DFT results

r2SCAN + SOC gives Sr3W2O9 (space group C2/c) a VB spin splitting of 0.00 meV, a linear-in-k valence-band spin-splitting parameter of 0.00 eV Å, a spin-orbit-induced spin splitting in the conduction band of 0.00 meV and a spin-splitting parameter α of the conduction band of 0.00 eV Å.